DFT results

r2SCAN+rVV10 gives orthorhombic Ag5Au3Hg4P8 in Pmm2 a cell volume of 421.4 Å³ and a number of formula units Z of 1.
vdW-DF-cx predicts that hexagonal Ce3Ga3Ge2O10S3 in P-62c has a unit-cell volume of 646.4 Å³ and a number of formula units Z of 2.
vdW-DF3-opt2 predicts that trigonal AlB2N2P in P3m1 has a unit cell volume (12 atoms) of 124.4 Å³.
GGA-PBEsol gives In2Ga3Sb5 in Imm2 a volume of the conventional unit cell of 617.7 Å³ and a number of atoms in the cell of 20.
HSE06 hybrid DFT gives trigonal Co2AlPb2 in P-3m1 a conventional cell volume (Z = 1) of 92.48 Å³.
WC predicts that rhombohedral PtZr3S6Se2 in R-3m has a volume of the conventional unit cell (hexagonal axes) of 804.4 Å³ and a number of atoms in the cell of 36.
GGA-PBEsol predicts that orthorhombic Mg2Cd2HgSe5 in Imm2 has a unit cell volume of 548.6 Å³ and a number of formula units Z of 2.
HSE06+D3 gives rhombohedral BaTiO3 a unit-cell volume (hexagonal axes, Z = 3) of 186.3 Å³.
GGA-PBE predicts that orthorhombic Pb2Si2CGe3 in Cmm2 has a volume of the conventional unit cell (Z = 4) of 759.0 Å³.
GGA-PBEsol predicts that trigonal TaNb2VN4 in P3m1 has a cell volume V of 81.00 Å³ and a number of atoms in the cell of 8.
r2SCAN meta-GGA predicts that Zn2Sn3Sb2O13 in P-1 has a conventional cell volume of 468.8 Å³ and a number of atoms in the cell of 40.
GGA-PBEsol gives orthorhombic Cu2FeSnS4 in Fmm2 a unit cell volume of 608.6 Å³ and a number of atoms in the cell of 32.
LAK gives tetragonal Ti2ZnGa in I4/mmm a cell volume (Z = 2) of 128.0 Å³.
r2SCAN meta-GGA predicts that Pd5Se2 in C2/c has a cell volume V of 459.8 Å³, a number of formula units Z of 4 and a volume per atom of 16.42 Å³.
r2SCAN meta-GGA gives orthorhombic LiPrPtSn in Pnnm a volume of the conventional unit cell (Z = 4) of 358.7 Å³.
r2SCAN meta-GGA predicts that tetragonal CaAu4Ga2 in I4/mmm has a unit cell volume (14 atoms) of 261.0 Å³.
r2SCAN meta-GGA predicts that orthorhombic PbPtO2 in Imma has a unit cell volume of 246.7 Å³, a number of atoms in the cell of 16 and a volume per atom of 15.42 Å³.
r2SCAN meta-GGA predicts that Sr2IrPdIn4 in Amm2 has a unit-cell volume (Z = 2) of 391.7 Å³ and a volume per atom of 24.48 Å³.
r2SCAN meta-GGA gives orthorhombic K2LiMnP2 in Ibam a conventional cell volume of 556.8 Å³, a number of atoms in the cell of 24 and a volume per atom of 23.20 Å³.
PET-OMat-S (machine-learned potential) predicts that monoclinic SnGeTe2 in Pm has a unit cell volume (4 atoms) of 125.4 Å³ and a volume per atom of 31.34 Å³.
r2SCAN+rVV10 predicts that tetragonal SnSi7 in I-42m has a conventional cell volume (16 atoms) of 344.9 Å³ and a volume per atom of 21.56 Å³.
GGA-PBEsol predicts that Cd12S9TeSe2 in P31m has a unit-cell volume (24 atoms) of 625.5 Å³ and a volume per atom of 26.06 Å³.
r2SCAN meta-GGA gives PtAgC in P3 a conventional cell volume (72 atoms) of 1016 Å³ and a volume per atom of 14.11 Å³.
HSE06 hybrid DFT predicts that hexagonal SrHOI in P6_3mc has a cell volume V of 183.3 Å³, a number of atoms in the cell of 8 and a volume per atom of 22.91 Å³.